When CuYSe₂ (space group R3m) is calculated with r²SCAN, the unit cell volume (hexagonal axes) is 286.6 Å³, the number of formula units Z is 3 and the volume per atom is 23.88 Å³.
We ran r2SCAN+rVV10 on Tl2HgPdCl6 (space group C2/m) and found that its conventional cell volume is 550.6 Å³ and its number of atoms in the cell is 20.
When Ni₂Nb₃Ta (space group Fmm2) is calculated with GGA-PBEsol, the unit cell volume is 365.8 Å³ and the number of formula units Z is 4.
When MoCa₃O₆ (space group R3̄) is calculated with r²SCAN, the cell volume (hexagonal axes) is 826.2 Å³, the number of atoms in the cell is 60 and the volume per atom is 13.77 Å³.
We ran GGA-PBEsol on ScNbSi2 (space group Pmn21) and found that its cell volume V (Z = 2) is 129.0 Å³.
When GaInZnSe₄ (space group I4̄) is calculated with N12, the volume of the unit cell (14 atoms) is 355.1 Å³.
We ran SCC-DFTB (tight binding) on hexagonal diamond Si (space group P6₃/mmc) and found that its unit cell volume (4 atoms) is 81.47 Å³ and its volume per atom is 20.37 Å³.
When CrMnBeS₄ (space group Pnma) is calculated with r²SCAN, the unit-cell volume is 471.2 Å³, the number of atoms in the cell is 28 and the volume per atom is 16.83 Å³.
When Cu3Nb2O8 (space group P-1) is calculated with SevenNet-0 (machine-learned potential) (remark: not the ground state), the cell volume V (13 atoms) is 158.9 Å³.
We ran r²SCAN on Sn₇Zr₂₄TeO₆₄ (space group P4̄3m) and found that its unit cell volume (Z = 1) is 1082 Å³.
When Sn₃C (space group P3m1) is calculated with GGA-PBEsol, the cell volume V is 91.74 Å³ and the number of formula units Z is 1.
We ran r²SCAN on LiOH (space group P212121) and found that its volume of the conventional unit cell is 93.24 Å³, its number of atoms in the cell is 12 and its volume per atom is 7.770 Å³.
We ran MACE-MPA-0+D3(BJ) (machine-learned potential) on As4OSe4Te (space group Cm) and found that its cell volume (20 atoms) is 467.3 Å³.
We ran N12 on BiScO₃ (space group Pm3̄m) and found that its unit cell volume is 64.58 Å³, its number of atoms in the cell is 5 and its volume per atom is 12.92 Å³.
When BeSbAs (space group P4₁2₁2) is calculated with r²SCAN, the unit-cell volume (Z = 8) is 552.5 Å³ and the volume per atom is 23.02 Å³.
We ran r2SCAN+U on MnCs₃Cl₅ (space group I4/mcm) and found that its cell volume (Z = 4) is 1276 Å³.